Simulation summary

* RbCrCl3 (space group #127): r²SCAN+U maximum local magnetic moment 3.48 μB, μ_0M 0.37 T, energy gain of the FM state over the most stable alternative spin configuration 5.9 meV per magnetic atom
* TlCoF6 (space group #225): r²SCAN+U maximum local magnetic moment 3.12 μB, μ_0M 0.00 T, energy gain of the FM state over the most stable alternative spin configuration -34 meV per magnetic atom
* Ba2FeRuO6 (space group #139): r²SCAN+U maximum local magnetic moment 3.88 μB, μ_0M 0.00 T
* V4FeZnB4 (space group #83): r²SCAN maximum local magnetic moment 2.07 μB, μ_0M 0.33 T, absolute spin polarisation at the Fermi level 14 %, energy gain of the FM state over the most stable alternative spin configuration 24 meV per magnetic atom
* W2FeBe3 (space group #194): PBE maximum local magnetic moment 1.23 μB, μ_0M 0.00 T, absolute spin polarisation at the Fermi level 0.0 %, energy gain of the FM state over the most stable alternative spin configuration -34.7 meV per magnetic atom
* Cr3O5 (space group #15): r²SCAN maximum local magnetic moment 2.22 μB, μ_0M 1.19 T, absolute spin polarisation at the Fermi level 100 %, energy gain of the FM state over the most stable alternative spin configuration 51 meV per magnetic atom
* Ti2ClF5 (space group #38): r²SCAN+rVV10 maximum local magnetic moment 0.71 μB, μ_0M 0.00 T, energy gain of the FM state over the most stable alternative spin configuration -9 meV per magnetic atom
* V2ReO6 (space group #136): r²SCAN+U maximum local magnetic moment 1.38 μB, μ_0M 0.62 T, absolute spin polarisation at the Fermi level 100 %, energy gain of the FM state over the most stable alternative spin configuration 29 meV per magnetic atom